With r2SCAN, we obtain for CsKPbO3 (Cmcm, No. 63) an energy above the hull (EAH) of 12 meV per atom, a cohesive energy (E_coh) of 3.52 eV atom⁻¹, a mass density of 5.56 g/cm^3 and a formation energy with SOC of -1.336 eV atom⁻¹.

Calculations on Ca2ZnP2 (P63/mmc) with r2SCAN yield an energy above the hull (EAH) of 70 meV per atom, a cohesive energy (E_coh) of 3.57 eV atom⁻¹ and a mass density of 3.11 g/cm^3.

With r2SCAN, we obtain for Sr2YNpO6 (P21/c, No. 14) an energy above the hull (EAH) of 0.0 meV per atom, a cohesive energy (E_coh) of 6.37 eV atom⁻¹, a mass density of 6.51 g/cm^3 and a formation energy with SOC of -3.480 eV atom⁻¹.

Calculations on Rb3PbNp2O9 (P-3m1, No. 164) with r2SCAN yield an energy above the hull (EAH) of 41 meV per atom, a cohesive energy (E_coh) of 5.09 eV atom⁻¹, a mass density of 7.43 g/cm^3 and a formation energy with SOC of -2.476 eV atom⁻¹.

Calculations on Ba2CrNpS6 (C2/m, No. 12) with r2SCAN yield an energy above the hull (EAH) of 61 meV per atom, a cohesive energy (E_coh) of 4.76 eV atom⁻¹, a mass density of 5.20 g/cm^3 and a formation energy with SOC of -1.804 eV atom⁻¹.

Calculations on C19H16BrNO (P21) with r²SCAN+rVV10 yield an energy above the hull (EAH) of 218 meV per atom, a cohesive energy (E_coh) of 5.12 eV atom⁻¹ and a mass density of 1.60 g/cm^3.

Calculations on Mg2PBr (R-3m, No. 166) with r2SCAN yield an energy above the hull (EAH) of 81 meV per atom, a cohesive energy (E_coh) of 3.11 eV atom⁻¹ and a mass density of 3.07 g/cm^3.

With r²SCAN+rVV10, we obtain for Na2InPuI6 (R3, No. 146) an energy above the hull (EAH) of 37 meV per atom, a cohesive energy (E_coh) of 2.96 eV atom⁻¹, a mass density of 4.77 g/cm^3 and a formation energy with SOC of -1.196 eV atom⁻¹.

With r²SCAN+U, we obtain for Mn4SiO7 (P63, No. 173) an energy above the hull (EAH) of 44 meV per atom and a mass density of 4.39 g/cm^3. When Mn4SiO7 (welinite) is measured, the density is 4.47 g/cm³.

Calculations on BaCaAuBi (F-43m, No. 216) with r²SCAN+rVV10 yield an energy above the hull (EAH) of 84 meV per atom, a cohesive energy (E_coh) of 3.62 eV atom⁻¹, a mass density of 7.73 g/cm^3 and a formation energy with SOC of -0.903 eV atom⁻¹.

Calculations on K2CeO3 (C2/m, No. 12) with r2SCAN yield an energy above the hull (EAH) of 0.0 meV per atom, a cohesive energy (E_coh) of 5.01 eV atom⁻¹ and a mass density of 4.21 g/cm^3.

With r²SCAN+U+rVV10, we obtain for NaTlCuCl6 (C2) an energy above the hull (EAH) of 16 meV per atom, a mass density of 3.84 g/cm^3 and a formation energy with SOC of -1.070 eV atom⁻¹.

With r2SCAN, we obtain for LiYMgCl6 (P-31c, No. 163) an energy above the hull (EAH) of 20 meV per atom, a cohesive energy (E_coh) of 4.02 eV atom⁻¹ and a mass density of 2.58 g/cm^3.

Calculations on Mg(BF4)2 (C2/c, No. 15) with r²SCAN+rVV10 yield an energy above the hull (EAH) of 65 meV per atom, a cohesive energy (E_coh) of 5.21 eV atom⁻¹ and a mass density of 2.56 g/cm^3.

Calculations on NaScIn2Br6 (R3, No. 146) with r²SCAN+rVV10 yield an energy above the hull (EAH) of 21 meV per atom, a cohesive energy (E_coh) of 3.37 eV atom⁻¹ and a mass density of 4.17 g/cm^3.

With r²SCAN+rVV10, we obtain for Rb2CuIrCl6 (P-3m1) an energy above the hull (EAH) of 35 meV per atom, a cohesive energy (E_coh) of 3.50 eV atom⁻¹, a mass density of 4.36 g/cm^3 and a formation energy with SOC of -1.378 eV atom⁻¹.

With r2SCAN, we obtain for ordered K0.4Li0.6F (Amm2, No. 38) an energy above the hull (EAH) of 58 meV per atom, a cohesive energy (E_coh) of 4.10 eV atom⁻¹ and a mass density of 2.47 g/cm^3.

Calculations on NaPHSe3 (C2/m, No. 12) with r2SCAN yield an energy above the hull (EAH) of 42 meV per atom, a cohesive energy (E_coh) of 2.81 eV atom⁻¹ and a mass density of 3.50 g/cm^3.

With r2SCAN, we obtain for K8ThMo6O24 (P-1) an energy above the hull (EAH) of 2 meV per atom, a cohesive energy (E_coh) of 5.36 eV atom⁻¹, a mass density of 3.84 g/cm^3 and a formation energy with SOC of -2.421 eV atom⁻¹.

With r2SCAN, we obtain for AgPtF4 (I4/mcm, No. 140) an energy above the hull (EAH) of 89 meV per atom, a cohesive energy (E_coh) of 3.31 eV atom⁻¹, a mass density of 7.45 g/cm^3 and a formation energy with SOC of -1.323 eV atom⁻¹.

Calculations on Cu2CoGeSe4 (I-42m, No. 121) with r2SCAN yield an energy above the hull (EAH) of 12 meV per atom, a cohesive energy (E_coh) of 3.63 eV atom⁻¹ and a mass density of 5.59 g/cm^3. Experimentally, it has a density of 5.57 g/cm³ (tetragonal, X-ray density).

With r²SCAN+rVV10, we obtain for C5H13ClN2O (P21, No. 4) an energy above the hull (EAH) of 75 meV per atom, a cohesive energy (E_coh) of 4.15 eV atom⁻¹ and a mass density of 1.37 g/cm^3.

With r2SCAN, we obtain for UHSe (P-6m2, No. 187) an energy above the hull (EAH) of 0.0 meV per atom, a cohesive energy (E_coh) of 4.69 eV atom⁻¹, a mass density of 9.68 g/cm^3 and a formation energy with SOC of -1.218 eV atom⁻¹.

With r2SCAN, we obtain for BaThV2O8 (P-3m1, No. 164) an energy above the hull (EAH) of 56 meV per atom, a cohesive energy (E_coh) of 6.49 eV atom⁻¹, a mass density of 4.51 g/cm^3 and a formation energy with SOC of -3.152 eV atom⁻¹.